First-principles data

TlI (Fm-3m); DFT-PBE; volume of the unit cell (Z = 4) 359.3 Å³
orthorhombic Cu1 K2 Nb1 Se4 (Fddd, no. 70); DFT (r2SCAN); volume of the unit cell 1882 Å³; number of atoms in the cell 64
BaAg2SiTe3Se (Cm); BLYP (remark: doubtful: it relaxed to a cell whose proportions differ from the given one's by over 8%); volume of the unit cell 556.2 Å³; number of atoms in the cell 16
Mg2HfZr3N6 (C2/m); SevenNet-0 (machine-learned potential); volume of the unit cell (24 atoms) 282.8 Å³
rhombohedral Al2 In1 O6 Sc1 (R3, no. 146); MACE-MPA-0 (machine-learned potential); volume of the unit cell (hexagonal axes) 317.9 Å³; number of atoms in the cell 30
triclinic Fe1 O6 Rh1 S1 (P1̄, no. 2); r2SCAN+U+rVV10; volume of the unit cell 198.4 Å³; number of formula units Z 2
trigonal Pt1 S2 (P3̄m1, no. 164); HSE06+D3; volume of the unit cell (Z = 1) 51.15 Å³
orthorhombic Cu1 Ni1 (Pmma, no. 51); DFT-PBEsol; volume of the unit cell (Z = 2) 43.20 Å³
tetragonal Au1 Hf4 Ir1 (P4/mmm, no. 123); DFT (r2SCAN); volume of the unit cell (Z = 1) 117.2 Å³
δ-TaN (Fm-3m); PET-OMAD-S (machine-learned potential); volume of the unit cell 83.70 Å³; number of formula units Z 4; volume per atom 10.46 Å³
rhombohedral Al7 Ge1 P7 S8 Si1 Zn8 (R3m, no. 160); r2SCANh; volume of the unit cell (hexagonal axes, 96 atoms) 1937 Å³; volume per atom 20.18 Å³
tetragonal Al1 W2 (P4₂/mnm, no. 136); PET-OMat-S (machine-learned potential); volume of the unit cell (30 atoms) 463.6 Å³
trigonal Ca1 Mg5 P4 (P3̄m1, no. 164); DFT (r2SCAN); volume of the unit cell 204.8 Å³; number of atoms in the cell 10; volume per atom 20.48 Å³
rhombohedral Bi1 Mn1 O3 (R3m, no. 160); CHGNet 0.3.0 (machine-learned potential); volume of the unit cell (hexagonal axes, 15 atoms) 195.2 Å³
trigonal Ba1 O6 Pb1 S1 (P312, no. 149); DFT-PBEsol; volume of the unit cell (9 atoms) 130.7 Å³
hexagonal In1 Lu1 Pt1 (P6̄2m, no. 189); DFT-PBE; volume of the unit cell 191.6 Å³; number of atoms in the cell 9
CaPtO3 (P6322); DFT (r2SCAN); volume of the unit cell 137.5 Å³; number of atoms in the cell 10
triclinic Ba3 Ga4 O9 (P1̄, no. 2); HSE06+D3; volume of the unit cell 521.3 Å³; number of atoms in the cell 32
Sc2Au4ZnIn (R-3m); DFT (r2SCAN); volume of the unit cell (hexagonal axes) 439.0 Å³; number of formula units Z 3
tetragonal Na₃SbS₄; revPBE+D3; volume of the unit cell 343.5 Å³; number of formula units Z 2
tetragonal C9 Na2 Nb2 Ta7 (I4/mmm, no. 139); DFT (r2SCAN); volume of the unit cell 519.2 Å³; number of atoms in the cell 40
triclinic C₁₆H₁₁ClO (P1, no. 1); PET-MAD-S 1.6+D3(BJ) (machine-learned potential); volume of the unit cell 293.2 Å³; number of atoms in the cell 29; volume per atom 10.11 Å³
triclinic Br2 Cl2 I2 (P1̄, no. 2); HSE06+D3; volume of the unit cell (Z = 1) 206.3 Å³
tetragonal Cu1 Li1 O2 Sr1 (P4₁22, no. 91); DFT (r2SCAN); volume of the unit cell 283.8 Å³; number of formula units Z 4
tetragonal Ba2 Ni1 O5 Ti1 (P4/mmm, no. 123); r2SCAN+rVV10; volume of the unit cell 120.1 Å³; number of formula units Z 1
orthorhombic Hg3 S2 Se1 (Imm2, no. 44); Stillinger-Weber (force field); volume of the unit cell 313.0 Å³; number of formula units Z 2
brucite-type Ni(OH)₂; r2SCAN+U+rVV10; volume of the unit cell 37.80 Å³; number of atoms in the cell 5
GdGaGe (P-6m2); DFT (r2SCAN); volume of the unit cell 62.64 Å³; number of atoms in the cell 3; volume per atom 20.88 Å³
ZnPbGe4N2 (P-6m2); rVV10; volume of the unit cell 147.0 Å³; number of atoms in the cell 8
ε-Ti₂N; DFT (LDA); volume of the unit cell 70.88 Å³; number of atoms in the cell 6
D019 La₃Al; DFT (r2SCAN); volume of the unit cell (Z = 2) 247.4 Å³
orthorhombic Pt1 Sc1 Si1 (Pnma, no. 62); DFT (r2SCAN); volume of the unit cell 198.8 Å³; number of atoms in the cell 12